DFT results

We ran r2SCAN+SOC on L10-ordered FeAu and found that its spin contribution to the magnetization is 1.21 T.
We ran r2SCAN+U on UVO5 (Pbcm) and found that its conduction-band effective mass is 1.10 m₀.
We ran HSE06+SOC on valence-band holes in chalcopyrite AgGaSe₂ and found that its peak thermoelectric power factor per relaxation time at 300 K for a thermopower magnitude of 100 μV/K or more is 5.8 ×10¹⁰ W/(m K² s).
When Cu₃Ag (C2/m, #12) is calculated with r²SCAN, the optical reflectivity R at 450 nm is 56 %, the optical reflectivity R at 550 nm is 67 %, the optical reflectivity R at 633 nm is 76 % and the optical reflectivity R at 650 nm is 79 %.
When C12H14Br2I4N2Pb (P21/c) is calculated with r2SCAN+rVV10, the ratio of bulk modulus to shear modulus is 2.65, the vl is 2.45 km/s, the shear-wave speed cs is 1.23 km/s, the average sound velocity is 1.38 km/s, the Debye temp. is 163 K and the minimal lattice thermal conductivity (k_min) is 0.43 W m-1 K-1.
We ran HISS+SOC on MgNa₂SiSe₄ (I4̄2m, #121) (lattice parameters set to MgAg₂SiSe₄ values) and found that its calculated band gap is 3.35 eV.
When SrCo3(CO3)4 (R3) is calculated with r2SCAN+U, the effective density of states for holes at T = 300 K is 2.7e+20 per cm³, the splitting between the top valence band and the next same-spin band is 0.03 eV and the ΔE to VB top of opposite spin is 0.09 eV.
We ran r²SCAN on full-Heusler Ru₂CrGe and found that its shear modulus G is 149 GPa, its E is 372 GPa, its Poisson's ratio ν is 0.25, its mass per unit volume is 10.2 g/cc, its bulk modulus is 252 GPa and its universal anisotropy factor AU is 0.04.
We ran r²SCAN on PuRhAsH (P4/nmm, #129) and found that its Vzz(Rh) is -1.73 ×10²¹ V/m², its Rh quadrupolar asymmetry parameter ηQ is 0.74, its Vzz(As) is 1.18 ×10²¹ V/m², its As quadrupolar asymmetry parameter ηQ is 0.72, its magnitude of the As quadrupole coupling constant is 8.85 MHz and its highest nuclear quadrupole resonance frequency of arsenic is 4.79 MHz.
We ran r2SCAN+rVV10 on CuCd2GaTe4 (I-42m) and found that its dE_g/dP is 69.4 meV/GPa, its calculated V(dE_g/dV) is -3.41 eV, its calculated V(∂Eg^dir/∂V) is -3.41 eV and its bulk modulus is 49.0 GPa.
When ScCrO4 (C2221) is calculated with r2SCAN+U, the magnetization M is 0.17 μB/atom.
In experiments on Ta3Be2 (P4/mbm), the density is 13.27 g/cm³ (X-ray density). When Ta₃Be₂ (P4/mbm, #127) is calculated with r²SCAN, the mass per unit volume is 13.24 g/cc, the decomposition energy (negative if stable) is -4 meV/atom, the E_coh per atom is 6.50 eV atom⁻¹ and the Fermi-level density of states is 0.69 per eV per atom.
We ran r²SCAN on RbTiIO₆ (P312, #149) and found that its Vzz(Rb) is -5.88 ×10²¹ V/m², its Rb quadrupolar asymmetry parameter ηQ is 0.00, its magnitude of the Rb quadrupole coupling constant is 19.0 MHz, its highest nuclear quadrupole resonance frequency of rubidium is 9.50 MHz, its Vzz(Ti) is 2.00 ×10²¹ V/m² and its Ti quadrupolar asymmetry parameter ηQ is 0.00.
We ran Boltzmann equation in r2SCAN on Ba₂IrO₅ (Pnma, #62) (temperature: 900) and found that its average phonon broadening relative to mode frequency at 900 K from the BTE with the r2SCAN functional is 12.08 %.
When Cu₂Zn₃ (P3̄m1, #164) (lattice parameters set to Cu₂Al₃ values) is calculated with HSE03, the N(E) within ~0.2 eV of EF is 0.324 states/eV per atom.
When RbAuPo2 (P4/mbm) is calculated with r2SCAN+rVV10, the me* (DOS) is 4.0 m₀, the electron effective density of states (Nc) at 300 K is 2e+20 per cm³, the energy separation between the two lowest conduction bands is 0.00 eV, the valence-band hole effective mass is 0.93 m₀, the valence-band density-of-states effective mass is 1.8 m₀ and the effective density of states for holes at T = 300 K is 6.3e+19 per cm³.